{"formula": "LiSnBr3", "sg": "R3c", "xc": "r2SCAN with the gap of HSE06, with independent particles", "highest principal refractive index n_max (633 nm)": 2.15}
{"formula": "monoclinic Zr3TiSn4O12", "sg": "No. 6", "xc": "r2SCAN with the gap of HSE06, with independent particles", "highest principal refractive index n_max (633 nm)": 2.44}